DFT results

Crystal  Symmetry  Method  Remark  Result
BSc2Si2  No. 139  PET-OMAD-S (machine-learned potential)  without LO-TO splitting  top optical phonon 883 cm-1
CoF6LiRb2  No. 225  r²SCAN+U  -  volume 13.6 Å³/atom
LiRh  P-6m2  r2SCAN meta-GGA  -  density 6.95 g/cm³; cohesive energy 3.68 eV/atom; states at Fermi level 0.54 per eV per atom
F4O3V2  No. 2  r²SCAN+U  -  net moment 0.00 μB/atom